CsBi$_2$CdO$_6$ (cesium bismuth cadmium oxide) (space group P-1, no. 2); r2SCAN+rVV10; net magnetic moment μ: 0.00 μB per atom
Li$_7$Ni$_2$Cl$_{11}$ (lithium nickel chloride) (space group C2/m, no. 12); r2SCAN+U; theoretical density: 2.44 g cm⁻³
La-123 (La-123); r2SCAN; maximum local magnetic moment: 0.42 μ_B; J$_s$: 0.00 T; absolute DOS spin polarization at E$_F$: 0.0 %; energy change from FM to the most stable non-FM ordering: -27 meV per magnetic atom
AlB2-type hafnium diboride, under uniaxial strain of -2.4% in the [0001] direction; PBEsol; density of electronic states g(E) within roughly 0.2 eV on either side of the Fermi level: 0.105 states/eV per atom; Drude ħω_p (rms average over x, y and z): 4.649 eV; Drude plasma frequency for light polarized in the basal plane: 4.777 eV; Drude plasma frequency for light polarized along c: 4.382 eV; bulk resistivity × MFP, directional mean: 21.94 10⁻¹⁶ Ω m²; ρ$_{0λ}$ within the basal plane: 20.51 10⁻¹⁶ Ω m²
Th-Os-Ga-Al compound Th$_3$OsGa$_2$Al$_3$ (space group P-62m, no. 189); r2SCAN; V/N: 21.8 Å3/atom
Zr6PbBi (space group P-4m2); r2SCAN; V/N: 23.0 Å3/atom
Mg7CdS4Te2Se2 (space group Pm); PBEsol; electron band mass: 0.21 m₀
Cu3CdMn4O12 (space group Im-3); PBE; theoretical density: 6.24 g cm⁻³; decomposition energy ΔE$_d$ (compound minus competing phases): 55 meV/atom; E$_{coh}$ per atom: 4.47 eV per atom
K2MoAs2 (space group R-3), no spin; r2SCAN; theoretical density: 3.87 g cm⁻³; E$_{coh}$ per atom: 2.90 eV per atom; electronic density of states at the Fermi level N(E$_F$): 0.645 per eV per atom
TlCu2S2 (space group I4/mmm), (001) surface; PBE; surface energy: 0.12 J m-2
Ca$_2$Pd$_2$CuGe$_3$ (calcium palladium copper germanide) (space group Amm2, no. 38); r2SCAN; theoretical density: 6.16 g cm⁻³; decomposition energy ΔE$_d$ (compound minus competing phases): 39 meV/atom; E$_{coh}$ per atom: 4.13 eV per atom; electronic density of states at the Fermi level N(E$_F$): 0.49 per eV per atom
zinc-blende BP (space group F-43m), +1.5% biaxial strain in the (001) plane; PBE; one-third of the trace of the high-frequency dielectric tensor: 9.205; zero-frequency electronic refractive index (directional average): 3.034; birefringence Δn (n$_e$ − n$_o$): -0.056 [experimental value: unstrained BP (F-43m): refractive index 3.32 (at 488 nm, 298 K, Brewster angle); unstrained BP (zinc-blende, F-43m): electronic permittivity 8.2]
half-Heusler titanium cobalt antimonide (space group F-43m, no. 216), under biaxial strain of -1.2% in the (001) plane; GW (G₀W₀@PBE); computed minimum direct band gap: 2.132 eV
CSi$_3$ (space group P3m1, no. 156); LDA; density of electronic states g(E) within roughly 0.2 eV on either side of the Fermi level: 0.221 states/eV per atom; ⟨v$_F$⟩: 5.575 10⁵ m/s
LiCaSb (lithium calcium antimonide) (space group Pnma, no. 62); r2SCAN+rVV10; V/N: 24.2 Å3/atom
Bi3SCl7 (space group P3m1); HSE06; computed bandgap: 3.34 eV
In$_2$NP (space group P-4m2, no. 115); PBEsol; Voigt–Reuss–Hill shear modulus: 35.50 GPa; polycrystalline Young's modulus (Hill): 94.26 GPa; c$_{11}$: 151.9 GPa; c$_{12}$: 49.81 GPa; c$_{13}$: 75.24 GPa; c$_{33}$: 117.4 GPa
Li$_4$Sc$_2$P$_3$Cl (space group P-3m1, no. 164); HSE06; computed bandgap: 0.41 eV
gold(I) chloride (space group I4$_1$/amd, no. 141); HSE06; computed smallest direct gap: 3.26 eV; theoretical density: 6.70 g cm⁻³; decomposition energy ΔE$_d$ (compound minus competing phases): -59 meV/atom [experimental value: density 7.6 g/cm³]
TlCu3Se2 (space group R3m); r2SCAN; E$_f$: -0.18 eV per atom
RbCu$_3$O$_2$ (rubidium copper oxide) (space group P-3m1, no. 164); r2SCANh; computed smallest direct gap: 2.54 eV; theoretical density: 4.34 g cm⁻³
Cd$_2$CoVO$_5$ (cadmium cobalt vanadium oxide) (space group Cc, no. 9); r2SCAN; V/N: 12.0 Å3/atom
NiSi, (001) film, about 11 Å thick, with Pd for the outermost Ni; PBE; density of electronic states g(E) within roughly 0.2 eV on either side of the Fermi level: 0.373 states/eV per atom
Mg-Zr-Al compound MgZrAl$_2$ (space group P4/mmm, no. 123), (212) surface; r2SCAN; surface energy: 1.64 J m-2
orthorhombic bismuth selenide (space group Pnma, no. 62); r2SCAN+D4; E$_f$: -0.43 eV per atom [experimental value: Bi2Se3 (tetradymite type, R-3m): formation enthalpy -140 kJ/mol (273 K)]
potassium sulfide (space group Fm-3m, no. 225); PBE (remark: doubtful); m$_h$* (harmonic average over directions): 3.353 m₀
cubic perovskite potassium niobate; LAK; computed minimum direct band gap: 2.737 eV
ZnCo$_4$O$_5$ (zinc cobalt oxide) (space group I-4, no. 82); r2SCAN; theoretical density: 5.48 g cm⁻³; decomposition energy ΔE$_d$ (compound minus competing phases): 85 meV/atom; E$_{coh}$ per atom: 4.66 eV per atom
CuAu-ordered GaInP$_2$; PBEsol; computed minimum direct band gap: 0.906 eV [experimental value: Ga0.5In0.5P (alloy, F-43m): band gap 1.9 eV (298 K, direct, random alloy (disordered Ga/In))]
Eu$_2$TeCl$_2$ (space group P-3m1, no. 164); PBE; maximum local magnetic moment: 6.84 μ_B; J$_s$: 1.04 T; energy change from FM to the most stable non-FM ordering: 1 meV per magnetic atom
zinc telluride (space group F-43m, no. 216); optB86b-vdW; electron band mass: 0.08 m₀ [experimental value: electron mass 0.12 m_e (average weighted mass)]
Mn8Ir2Pt7Ga2 (space group I4mm); r2SCAN; V/N: 15.0 Å3/atom